DFT results

| formula | space group | method | gap slope with pressure [meV/GPa] | computed gap slope with log volume [eV] | hydrostatic bulk modulus [GPa] |
|---|---|---|---|---|---|
| CsIn3O5 | Pnma | r2SCAN | 42.0 | -3.59 | 85.4 |